Simulation summary

orthorhombic BiCuK2 (Cmcm) | HSE06 | computed direct band gap: 1.62 eV | computed band gap with SOC: 1.24 eV
cubic Li13P4N10Cl3 (Fm-3m) | r²SCAN | electron effective mass mn* (density of states): 0.68 mₑ | 300 K effective density of conduction-band states NC: 1.4e+19 cm⁻³ | energy separation to the next conduction band: 0.71 eV | valence-band hole effective mass: 2.5 mₑ | hole density-of-states effective mass: 4.3 mₑ | Nv at 300 K: 2.2e+20 cm⁻³
monoclinic PbTl2GeS4 (P21/c) | r²SCAN+rVV10 | computed direct band gap: 2.13 eV | computed band gap with SOC: 1.75 eV
triclinic C12H8Cl5NO (P-1) | r²SCAN+rVV10 | effective mass of electrons: 8.20 mₑ
monoclinic C9H14O2 (P21) | r²SCAN+rVV10 | energy spacing of the two uppermost valence bands: 0.24 eV
trigonal Zn2Ba2O2SeTe (P3m1) | r²SCAN+D3(BJ) | direction-averaged hole mass mh (harmonic mean): 0.359 mₑ
trigonal AgCu8Sc3 (P3m1) | r²SCAN | D(EF): 0.68 per eV per atom
Ba7Zr(BO3)6 (R-3), La on Ba's site, site 3a at 0 0 0 | HSE06 (remark: further charges may be stable) | transition level ε(+/0) measured from the VBM: 4.95 eV | transition level ε(+/0) measured down from the CBM: 0.79 eV